First-principles data

| formula | space group | case | functional | remark | highest phonon wavenumber at q = 0 (without LO–TO splitting) [1/cm] |
|---|---|---|---|---|---|
| Pr2SiO4(CN2) | P-1 | - | r²SCAN | without LO-TO splitting | 2056 |
| tetragonal RuRh3 | P4/mmm | - | PET-OMat-S (machine-learned potential) | without LO-TO splitting | 215 |
| trigonal AgCuIn2Bi4 | P3m1 | - | PET-OMat-S (machine-learned potential) | without LO-TO splitting | 125 |
| orthorhombic YScNi2Zn | Imm2 | - | MACE-MPA-0 (machine-learned potential) | without LO-TO splitting | 212 |
| tetragonal LiMgLaPd2 | I-4m2 | under uniaxial strain of +0.8% in the [100] direction | r²SCAN | without LO-TO splitting | 378 |
| orthorhombic MgInZn2 | Cmmm | - | GGA-PBEsol | without LO-TO splitting | 265 |
| K3In2Cl5 | I4/mmm | - | r²SCAN | without LO-TO splitting | 177 |
| monoclinic Ba6Sc2Al4O15 | P2/c | - | r²SCAN | without LO-TO splitting | 894 |
| rhombohedral In3AlP3Bi | R3m | - | PET-OMAD-S (machine-learned potential) | without LO-TO splitting | 369 |
| rhombohedral Ni2FePdO6 | R3 | - | r2SCAN+U | without LO-TO splitting | 589 |
| L12 Fe3Ge | - | - | BEEF-vdW | without LO-TO splitting | 276 |
| tetragonal Co8Al | I4/mmm | - | r²SCAN | without LO-TO splitting | 334 |
| tetragonal WPtRu | P4/nmm | - | PET-OMat-S (machine-learned potential) | without LO-TO splitting | 249 |
| C10H9NO2 | P21 | at 2 GPa | PET-OMAD-S+D3(BJ) (machine-learned potential) | without LO-TO splitting | 3130 |
| cubic HfRuAl2 | F-43m | - | r²SCAN | without LO-TO splitting | 345 |
| monoclinic Mg2ZnC3N6 | C2/m | - | r²SCAN | without LO-TO splitting | 2120 |